Simulation summary

crystal & symmetry & system & theory & mean lateral strain ε$_{lat}$ [%] \\
\hline
In$_{4}$SnSe$_{8}$ & R3m & -1.5% axial strain in the [1$\bar{1}$00] direction & r²SCAN & 0.572 \\
Pb$_{2}$CoTeO$_{6}$ & R$\bar{3}$ & +2.4% axial strain in the [0001] direction & HSE & -0.742 \\
Rh$_{5}$Cd & P4/mmm & -1.2% axial strain in the [110] direction & r²SCAN & 0.403 \\
tetradymite-type Bi$_{2}$Te$_{2}$Se & - & -1.5% axial strain in the [1$\bar{1}$00] direction & r²SCAN+D3(BJ) & 0.492 \\
Pb$_{7}$SSe$_{5}$Te & R3m & -1.5% axial strain in the [0001] direction & r²SCAN & 0.509 \\
ZrTiSnS$_{6}$ & P3m1 & -2% axial strain in the [11$\bar{2}$0] direction & r²SCAN+D3(BJ) & 0.410 \\
BaLa$_{2}$SnO$_{6}$ & R3 & +1.5% axial strain in the [0001] direction & r²SCAN & -0.347 \\
1T-TaS$_{2}$ & - & -2.25% axial strain in the [11$\bar{2}$0] direction & r²SCAN+D3(BJ) & 0.484 \\
Mg$_{4}$SSe$_{2}$Te & P$\bar{4}$m2 & -0.8% axial strain in the [110] direction & r²SCAN & 0.339 \\